DFT results

cubic Al2 Ir1 Rh1 (Fm3̄m) by r2SCAN -> bulk modulus 234 GPa
hcp Tb (P6₃/mmc) by PBEsol, Reuss's bound at 300 K, on the crystal relaxed again in that -> bulk modulus 40 GPa [experiment: bulk modulus 38.7 GPa (α, 298 K)]
rhombohedral Au1 Ca2 I1 O2 (R3̄m) by r2SCAN -> bulk modulus 58 GPa
monoclinic Cu2 Ga4 Mg3 (C2/m) by r2SCAN -> bulk modulus 70 GPa
trigonal Al2 Be6 O9 (P3̄1m) by r2SCAN -> bulk modulus 211 GPa
monoclinic Al7 Cu2 Nb2 Ta1 (Cm) by SevenNet-0 (machine-learned potential) -> bulk modulus 145 GPa
monoclinic Al2 Mg1 P4 Sn1 (Pc) by r2SCAN -> bulk modulus 76 GPa
YAlO₃ perovskite by r2SCAN+D3 -> bulk modulus 214 GPa [experiment: bulk modulus 200.4 GPa]
tetragonal I1 Se4 Sn4 (I4/m) by r2SCAN+rVV10 -> bulk modulus 32 GPa
rhombohedral Ba1 Ca2 Mg9 (R3̄m) by r2SCAN -> bulk modulus 31 GPa
tetragonal Br2 Cl4 K2 Zr1 (I4/m) by SevenNet-0 (machine-learned potential) -> bulk modulus 7 GPa
monoclinic Ag1 Al1 S1 Te1 (Cc) by r2SCAN+rVV10 -> bulk modulus 59 GPa
monoclinic Co1 Ge2 Mg1 O6 (C2/c) by r2SCAN+U -> bulk modulus 133 GPa
monoclinic Mo5 Os1 Si12 (C2/m) by r2SCAN -> bulk modulus 222 GPa
B1 NaF by r2SCAN0 -> bulk modulus 57 GPa [experiment: bulk modulus 48 GPa (rocksalt, adiabatic)]
cubic Sb3 Sc4 Se1 (Pm3̄m) by SevenNet-l3i5 (machine-learned potential) -> bulk modulus 63 GPa